First-principles data

According to r2SCAN, Mg2Pt4ZnSi3 (space group P-4m2, tetragonal) has an E_hull of 100 meV/atom, a cohesive energy of 4.84 eV/atom, a DOS at EF of 0.33 per eV per atom, a γ_band of 7.7 mJ/(mol K²), a crystal density of 9.91 g cm⁻³ and a DFT+SOC formation energy of -0.661 eV/atom.
At the r2SCAN level, Ca2MnPd9 (space group P4/mmm, tetragonal) shows an E_hull of 44 meV/atom, a cohesive energy of 4.15 eV/atom, a DOS at EF of 0.74 per eV per atom, a γ_band of 20.8 mJ/(mol K²) and a crystal density of 9.25 g cm⁻³.
At the r2SCAN level, NiAsSe (space group P21/c, monoclinic) shows an E_hull of 0.0 meV/atom, a cohesive energy of 3.67 eV/atom, a DOS at EF of 0.53 per eV per atom, a γ_band of 3.78 mJ/(mol K²) and a crystal density of 6.87 g cm⁻³. Measurements on NiAsSe (jolliffeite, Pa-3) find a density of 7.1 g/cm³.
At the r2SCAN level, CaLa5In3 (space group P-62m, hexagonal) shows an E_hull of 0.0 meV/atom, a cohesive energy of 3.73 eV/atom, a DOS at EF of 0.36 per eV per atom, a γ_band of 7.65 mJ/(mol K²) and a crystal density of 6.05 g cm⁻³.
According to r2SCAN, MnNi4Zn3 (space group R-3m) has an E_hull of 16 meV/atom, a cohesive energy of 3.53 eV/atom, a DOS at EF of 0.29 per eV per atom, a γ_band of 5.52 mJ/(mol K²) and a crystal density of 8.58 g cm⁻³.
According to r2SCAN+U, Cu3GeF8 (space group C222, orthorhombic) has an E_hull of 116 meV/atom, a DOS at EF of 0.45 per eV per atom, a γ_band of 12.7 mJ/(mol K²) and a crystal density of 4.19 g cm⁻³.
At the r2SCAN level, Eu2In (space group Pnma, orthorhombic) shows an E_hull of 0.0 meV/atom, a cohesive energy of 2.71 eV/atom, a DOS at EF of 1.43 per eV per atom, a γ_band of 10.08 mJ/(mol K²) and a crystal density of 6.86 g cm⁻³.
According to r2SCAN+rVV10, TlCuUTe4 (space group P21/m, monoclinic) has an E_hull of 41 meV/atom, a cohesive energy of 3.74 eV/atom, a DOS at EF of 0.20 per eV per atom, a γ_band of 3.29 mJ/(mol K²), a crystal density of 8.05 g cm⁻³ and a DFT+SOC formation energy of -0.512 eV/atom.